DFT results

When TaSbO4 (stibiotantalite, Pna21) is measured, the density is 7.53 g/cm³. Calculations on TaSbO4 (C2/c) with r2SCAN+rVV10 yield a theoretical density of 7.84 g/cm^3 and a cohesion energy of 6.10 eV atom⁻¹.
Calculations on cubic LiSr₂MnH₆ (lithium strontium manganese hydride) (Fm-3m) with DFT (PBE) yield a mean atomic volume of 10.6 Å3/atom.
Calculations on LaRh$_{2}$Sn$_{2}$ (No. 129) with r2SCAN meta-GGA yield a formation enthalpy of -0.81 eV atom⁻¹.
Calculations on RbLuSe$_{2}$ (No. 166) with r2SCAN meta-GGA yield a theoretical minimum vertical band gap of 3.213 eV.